Task: estimate the r²SCAN with HSE06 band edges result for α-Sr3(PO4)2 in R-3m, No. 166 (remark: only lower bounds).
Answer: p-type limit of E_F − E_V 1.01 eV and n-type doping limit below the CBM 2.21 eV

Q: What does r²SCAN+rVV10 shifted to the HSE06 gap give for Ca3PbTe4 in Pmmm?
A: The refractive index in the long-wavelength limit is 2.86, the ε_inf is 8.20, the optical constant n at 589 nm is 3.60, the long-wavelength refractive-index anisotropy is 0.262, the 589 nm birefringence is 1.325 and the threshold energy for direct absorption of 1 per micrometer is 2.14 eV.

Q: What does DFT-PBEsol give for hexagonal InGaO3 in P6_3/mmc, No. 194 (-0.75% uniaxial strain along [11-20])?
A: The lowest zone-center optical phonon frequency (negative if imaginary) is 82.22 cm⁻¹, the average electronic part of the relative permittivity is 4.595 and the static refractive index n(0) averaged over directions is 2.143.

Q: What does DFT-r2SCAN give for Mo4IrRhCo2 in P4/mmm, No. 123 (1 + 1 superlattice)?
A: The ρ_calc is 12.07 g/cm3, the nearest-neighbor distance averaged over all atoms is 2.674 Å, the unit-cell parameter a is 3.782 Å, the cell length c is 7.662 Å, the average nearest-neighbor distance around Rh (CN = 12) is 2.684 Å and the average nearest-neighbor distance around Ir (CN = 12) is 2.688 Å.

Q: What does r²SCAN+rVV10 give for Cs2RbEuCl6 in R-3m, No. 166?
A: The CBM effective mass is 22.00 mₑ.

Q: What does DFT-r2SCAN give for Ca2Ag4ZnAl3 in P-4m2, No. 115?
A: The D(E_F) is 0.52 per eV per atom.

Q: What does HSE06+D3 give for SiH3Cl in Pmn2_1, No. 31?
A: The lowest zone-center optical phonon frequency (negative if imaginary) is 55.77 cm⁻¹.

Task: estimate the DFT-r2SCAN result for Zn4O(PO4)2 in P21.
Answer: volume 11.1 Å3/atom

Q: What does DFT-r2SCAN give for La3Fe2Ga9 in Immm?
A: The shear modulus G is 48.0 GPa, the modulus of elasticity is 119 GPa, the negative ratio of transverse to axial strain is 0.24, the ρ_calc is 7.01 g/cm3, the bulk modulus B is 74.2 GPa and the universal anisotropy index A^U is 0.42.

Task: estimate the DFT-HSE06 result for the (100) FePdP surface in P4/nmm, No. 129 (5.4 Å film).
Answer: calculated band gap 0.00 eV

Task: estimate the r²SCAN+rVV10 result for FrAgPaSe3 in Cmcm, No. 63.
Answer: calculated minimum vertical gap between the valence and conduction bands 0.86 eV and calculated band gap including spin-orbit coupling 0.69 eV

Task: estimate the DFT-r2SCAN result for La2SnGe in P21/m.
Answer: average volume of lanthanum atoms by Bader partitioning 26.1 Å³, average volume of tin atoms by Bader partitioning 35.4 Å³ and average volume of germanium atoms by Bader partitioning 31.2 Å³

Q: What does PET-OMat-S (machine-learned potential) give for Ag10InSn in C2/m, No. 12?
A: The lowest zone-center optical phonon frequency (negative if imaginary) is 53.17 cm⁻¹.

Q: What does DFT-r2SCAN give for La3Ir2Si2 in Cmcm?
A: The unscreened plasma energy of the conduction electrons is 2.25 eV, the minimum unscreened plasma energy over polarizations is 1.74 eV, the energy of the lowest plasmon mode is 14.43 eV, the solar-weighted absorptance of an optically thick sample is 47 %, the T_vis of a 10 nm film is 30 % and the hyperbolic bandwidth is 0.00 eV.

Q: What does r²SCAN+rVV10 and r²SCAN give for MgZnSe2 in Pnma?
A: The dimensionless Fröhlich coupling strength for electrons is 0.756, the electron polaron binding energy is 26 meV, the polaron mass for electrons is 0.25 mₑ, the Fröhlich coupling constant α for holes is 1.66, the binding energy E_pol of a hole polaron is 57 meV and the polaron-renormalized hole effective mass is 1.2 mₑ.

Q: What does DFT-HSE06 give for MnCl2·2H2O in C2/m, No. 12?
A: The ε_inf is 2.70, the optical index n is 1.64, the n_max − n_min is 0.101, the below-bandgap Fresnel reflectance is 0.059 and the electronic contribution to the polarizability is 9.82 Å³ per formula unit.
Experiment gives it a refractive index of 1.666 (at 589 nm, greatest principal value, 293 K).